DFT results

1. tetragonal Au3Hf2 (No. 139): DFT-r2SCAN permittivity at 633 nm (ε1) 1.4, permittivity at 633 nm (ε2) 18